| Crystal | Space group | Method | C44 [GPa] | C55 [GPa] | C66 [GPa] |
|---|---|---|---|---|---|
| SrLaAl3O7 | Cmm2 | DFT-r2SCAN | 51.8 | 46.1 | 60.3 |
| SrRh2B2 | Fddd | DFT-r2SCAN | 67.8 | 76.7 | 72.3 |